DFT results

* Pd2Rh5Mn in No. 139: DFT (r2SCAN) formation energy -0.07 eV/atom
* antiperovskite SnY3C: PET-OMat-S (machine-learned potential) formation energy -0.71 eV/atom
* IrY6Se5 in No. 12: DFT (r2SCAN) formation energy -1.89 eV/atom
* B1 SrSe: r2SCAN+D3 formation energy -2.41 eV/atom; vs measured: formation enthalpy -385.8 kJ/mol (298 K)